Crystal  Symmetry  Method  Result
HfZrTiSeS5  Cm  r2SCAN+D3(BJ)  volume of the unit cell (18 atoms) 395.5 Å³
BiGaO2  P1  r2SCAN+rVV10  volume of the unit cell 1158 Å³; number of atoms in the cell 72
ordered Ta0.5Nb0.5W3S6Se2  No. 44  r2SCAN+D3(BJ)  volume of the unit cell 906.9 Å³; number of atoms in the cell 48; volume per atom 18.89 Å³
Sn2V5Ti  No. 115  GGA-PBEsol  volume of the unit cell 120.9 Å³; number of formula units Z 1; volume per atom 15.12 Å³
Fe6Pt5Ni  Immm  GGA-PBEsol  volume of the unit cell (24 atoms) 312.2 Å³
ZrHfCl8  No. 3  PBE+D3(BJ)  volume of the unit cell 274.1 Å³; number of formula units Z 1
Th3Te  No. 57  r²SCAN  volume of the unit cell 524.2 Å³; number of formula units Z 4
SnTi2O6  No. 12  HSE  volume of the unit cell (18 atoms) 205.0 Å³; volume per atom 11.39 Å³
Ir2Os2MgY3  No. 123  r²SCAN  volume of the unit cell (Z = 1) 152.2 Å³; volume per atom 19.02 Å³
BiPb2ScO6  No. 38  SevenNet-l3i5 (machine-learned potential)  volume of the unit cell 307.5 Å³; number of formula units Z 2
LiGeSiN3  No. 8  PET-OMAD-S (machine-learned potential)  volume of the unit cell 249.7 Å³; number of formula units Z 4
ZnSnN2  P-6m2  GGA-PBE  volume of the unit cell (Z = 1) 52.69 Å³; volume per atom 13.17 Å³
C16H28Cl6MnN4  P-1  r2SCAN+rVV10  volume of the unit cell (55 atoms) 557.2 Å³
Pu3NpK4O8  No. 166  r2SCAN+U  volume of the unit cell (hexagonal axes, 48 atoms) 841.9 Å³; volume per atom 17.54 Å³
Hf4ReMnIr2  R-3m  r²SCAN  volume of the unit cell (hexagonal axes, Z = 3) 405.4 Å³
HfSiTe (hafnium silicon telluride)  No. 129  optB86b-vdW  volume of the unit cell 131.0 Å³; number of atoms in the cell 6
Nb2RuO7  No. 20  r2SCAN+rVV10  volume of the unit cell (Z = 4) 457.2 Å³
PdNiO3  No. 65  r²SCAN  volume of the unit cell 202.6 Å³; number of atoms in the cell 20; volume per atom 10.13 Å³
NiIrSi2  No. 26  GGA-PBE  volume of the unit cell 107.2 Å³; number of atoms in the cell 8
C14H15Br2NO  No. 2  r2SCAN+rVV10  volume of the unit cell (Z = 2) 642.8 Å³
NiLi2O2  No. 164  r2SCAN+U  volume of the unit cell 41.55 Å³; number of atoms in the cell 5
Ni6SnAs  P4/mmm  N12  volume of the unit cell (Z = 1) 93.47 Å³
ordered In0.8Ga0.2P0.4As0.6  No. 160  GFN1-xTB (tight binding)  volume of the unit cell (hexagonal axes) 788.6 Å³; number of atoms in the cell 30
SnTl2Te  No. 122  revTPSS  volume of the unit cell (Z = 4) 631.0 Å³
HgPd3NaS2  No. 166  r²SCAN  volume of the unit cell (hexagonal axes) 434.9 Å³; number of atoms in the cell 21
AcCl3 (actinium(III) chloride)  No. 176  r²SCAN  volume of the unit cell (Z = 2) 235.0 Å³
K2CuMnCl6  P4/mnc  r2SCAN+U+rVV10  volume of the unit cell (20 atoms) 466.6 Å³
NaSrAs  F-43m  GGA-PBEsol  volume of the unit cell 364.0 Å³; number of atoms in the cell 12
A15 Mo3Ge  No. 223  DFT-LDA  volume of the unit cell 115.9 Å³; number of atoms in the cell 8
IrPd  No. 166  PET-OMat-S (machine-learned potential)  volume of the unit cell (hexagonal axes, Z = 6) 178.1 Å³
1T-vanadium(IV) sulfide  No. 164  rVV10  volume of the unit cell (Z = 1) 53.03 Å³
Cu2SiS3  No. 44  r²SCAN  volume of the unit cell (12 atoms) 209.6 Å³